Computed values

crystal, functional, remark, calculated forbidden gap width of the dielectric [eV]
a-Y2O3 on top of Si3Ge, dielectric-dependent PBE0, a learned potential made the glass; this method failed its lab check, 5.463